We ran r2SCAN+rVV10 with HSE06 band edges on a La antisite on the Cu site (La_{Cu}) in La3CuSnSe7 in P63, #173 (in the growth that favours it most) (remark: further charges may be stable) and found that its defect formation energy with E_F halfway between the VBM and CBM is 2.44 eV.
We ran r2SCAN+rVV10 with HSE06 band edges on a Cu antisite on the Cd site (Cu_{Cd}) in stannite-type Cu2CdSiTe4 (in the growth that favours it most) and found that its defect formation energy with E_F halfway between the VBM and CBM is -0.06 eV.
When a N atom occupying a Te lattice site (N_{Te}) in Zn5TeSe4 in I-4m2, #119 (in the growth that favours it most) is calculated with r2SCAN with HSE06 band edges, the defect formation energy with E_F halfway between the VBM and CBM is 1.47 eV.
We ran r2SCAN with HSE06 band edges on a Ca antisite on the Sc site (Ca_{Sc}) in CaAgScS3 in P21/m, #11 (in the growth that favours it most) and found that its defect formation energy with E_F halfway between the VBM and CBM is 0.03 eV.
We ran r2SCAN+rVV10 with HSE06 band edges on the Li interstitial (Li_{i}) in PtOF2 in Pca21, #29 (in equilibrium with the phases into which the crystal would decompose) (remark: further charges may be stable) and found that its defect formation energy with E_F halfway between the VBM and CBM is 0.04 eV.
When a vacancy on the Y sublattice (V_{Y}) in YAuS2 in R-3m, #166 (in the growth that favours it most) is calculated with r2SCAN+rVV10 with HSE06 band edges (remark: further charges may be stable), the defect formation energy with E_F halfway between the VBM and CBM is 2.19 eV.
When Si on Ga's site in Cu2GaBS4 in I-4 (in the growth that favours it most) is calculated with r2SCAN with HSE06 band edges, the defect formation energy with E_F halfway between the VBM and CBM is 1.39 eV.
We ran r2SCAN with HSE06 band edges on a vacancy on the O sublattice (V_{O}) in orthorhombic perovskite BaTiO3 (site 4e at 0.5 0.24 0.27, in the growth that favours it most) (remark: further charges may be stable; By its imaginary polar vibration the perfect crystal would distort at 0 K, and these numbers are for the undistorted form) and found that its defect formation energy with E_F halfway between the VBM and CBM is -2.63 eV.
We ran r2SCAN+rVV10 with HSE06 band edges on the Li interstitial (Li_{i}) in SnO in Pmn21, #31 (in the growth that favours it most) and found that its defect formation energy with E_F halfway between the VBM and CBM is 1.30 eV.
We ran r2SCAN with HSE06 band edges on an Er atom occupying a Ca lattice site (Er_{Ca}) in triclinic CaSi2O5 (site 2i at 0.32 0.96 0.32, in the growth that favours it most) and found that its defect formation energy with E_F halfway between the VBM and CBM is -0.30 eV.
We ran r2SCAN+rVV10 with HSE06 band edges on an I atom occupying a Te lattice site (I_{Te}) in chalcopyrite AgAlTe2 (in the growth that favours it most) and found that its defect formation energy with E_F halfway between the VBM and CBM is 1.33 eV.
When In vacancy in Y3InO6 in R-3 (site 3b at 0 0 0.5, in the growth that favours it most) is calculated with r2SCAN with HSE06 band edges, the defect formation energy with E_F halfway between the VBM and CBM is 3.26 eV.
We ran r2SCAN with HSE06 band edges on Y vacancy in Y2ScN3 in P-3m1 (in the growth that favours it most) and found that its defect formation energy with E_F halfway between the VBM and CBM is 5.83 eV.
When a Cl atom occupying a S lattice site (Cl_{S}) in SrSc2S4 in Pnma, #62 (site 4c at 0.38 0.25 0.53, in the growth that favours it most) is calculated with r2SCAN with HSE06 band edges, the defect formation energy with E_F halfway between the VBM and CBM is -0.29 eV.
When a vacancy on the O sublattice (V_{O}) in Ba4B2ON4 in Cmce, #64 (in the growth that favours it most) is calculated with r2SCAN with HSE06 band edges (remark: further charges may be stable), the defect formation energy with E_F halfway between the VBM and CBM is -0.28 eV.
We ran r2SCAN with HSE06 band edges on the H interstitial (H_{i}) in CuGaTeS in Cc, #9 (in the growth that favours it most) (remark: further charges may be stable) and found that its defect formation energy with E_F halfway between the VBM and CBM is 1.92 eV.
We ran r2SCAN with HSE06 band edges on interstitial H in Cd4Al6MoO16 in I-43m (in the growth that favours it most) and found that its defect formation energy with E_F halfway between the VBM and CBM is -0.25 eV.
When an Al atom occupying a Mg lattice site (Al_{Mg}) in MgCN2 in P63/mmc, #194 (in the growth that favours it most) is calculated with r2SCAN with HSE06 band edges (remark: further charges may be stable), the defect formation energy with E_F halfway between the VBM and CBM is 2.13 eV.
We ran r2SCAN with HSE06 band edges on a Fe atom occupying a Ti lattice site (Fe_{Ti}) in Pb2ZrTiO6 in R3m, #160 (in the growth that favours it most) (remark: further charges may be stable) and found that its defect formation energy with E_F halfway between the VBM and CBM is 0.01 eV.
When N vacancy in Sr3WN4 in Pmn21 (site 2a at 0 0.82 0.14, in the growth that favours it most) is calculated with r2SCAN with HSE06 band edges (remark: further charges may be stable), the defect formation energy with E_F halfway between the VBM and CBM is 0.46 eV.
We ran r2SCAN with HSE06 band edges on a Cl atom occupying an O lattice site (Cl_{O}) in AgIr(SO4)2 in C2/m, #12 (site 8j at 0.02 0.26 0.29, in the growth that favours it most) (remark: further charges may be stable) and found that its defect formation energy with E_F halfway between the VBM and CBM is 2.05 eV.
When a Zr atom occupying a Hf lattice site (Zr_{Hf}) in HfS2 in Fd-3m, #227 (in the growth that favours it most) is calculated with r2SCAN with HSE06 band edges, the defect formation energy with E_F halfway between the VBM and CBM is 0.11 eV.
When an Y atom occupying a Sr lattice site (Y_{Sr}) in Sr2P6O17 in P21, #4 (site 2a at 0.19 0 0.38, in the growth that favours it most) is calculated with r2SCAN with HSE06 band edges, the defect formation energy with E_F halfway between the VBM and CBM is 1.12 eV.
When a C atom occupying a N lattice site (C_{N}) in Mg2SnGeN4 in Pmn21, #31 (site 4b at 0.23 0.82 0.11, in equilibrium with the phases into which the crystal would decompose) is calculated with r2SCAN with HSE06 band edges (remark: further charges may be stable), the defect formation energy with E_F halfway between the VBM and CBM is 4.21 eV.